Calculated properties

SnGe5C2 (Cmm2), at 4 GPa by PBEsol (remark: doubtful: the cell's symmetry or starting geometry may have kept it from a lower structure) → lowest optical phonon at the zone centre (negative if imaginary) 66.63 cm⁻¹